According to PET-MAD-S 1.6+D3(BJ) (machine-learned potential), SrBiS2F in P4/nmm has a unit cell volume of 225.9 Å³ and a number of formula units Z of 2.